First-principles data

formula	symmetry	theory	result
monoclinic Hg₅CdTe₂S₄	C2, #5	r2SCAN+rVV10	cell volume V (24 atoms) 675.4 Å³
Cu3Au3In2	Pmmm	PET-OMAD-S (machine-learned potential)	cell volume V 126.7 Å³; number of formula units Z 1
trigonal Ga₅InP₆	P3m1, #156	PBEsol	cell volume V (12 atoms) 251.3 Å³
tetragonal TiGa₃	I4/mmm, #139	r2SCAN	cell volume V (24 atoms) 368.4 Å³
tetragonal Mg₂NiAg	P4/mmm, #123	SCAN+rVV10	cell volume V 61.46 Å³; number of atoms in the cell 4; volume per atom 15.37 Å³
orthorhombic BaPdS₂	Cmcm, #63	SevenNet-0 (machine-learned potential)	cell volume V (16 atoms) 415.9 Å³
tetragonal CrZn₁₅Ge₁₆P₃₂	I4̄, #82	HSE06	cell volume V 2587 Å³; number of formula units Z 2; volume per atom 20.21 Å³
Hf5Pb2	Cmcm	r2SCAN+rVV10	cell volume V (Z = 4) 636.4 Å³
C10H16O5	P-1	r2SCAN+rVV10	cell volume V 499.1 Å³; number of formula units Z 2
orthorhombic LaYMnRh₂	Imm2, #44	r2SCAN	cell volume V (Z = 2) 213.5 Å³; volume per atom 21.35 Å³
orthorhombic Li₂GeSiS₄	Fmm2, #42	SCAN	cell volume V 646.6 Å³; number of formula units Z 4
SrPtO3	Pbca	r2SCAN	cell volume V 558.8 Å³; number of formula units Z 8
orthorhombic HfTaAl₂	Cmmm, #65	HSE06	cell volume V 140.5 Å³; number of formula units Z 2; volume per atom 17.56 Å³
orthorhombic LaLuCo₂Si₂	Imma, #74	r2SCAN	cell volume V 444.2 Å³; number of formula units Z 4
monoclinic Ca₂InRuO₆	C2/m, #12	r2SCAN	cell volume V 246.0 Å³; number of formula units Z 2
hexagonal TiGeO₄	P6₃mc, #186	rigid-ion Morse (force field)	cell volume V (12 atoms) 264.2 Å³; volume per atom 22.02 Å³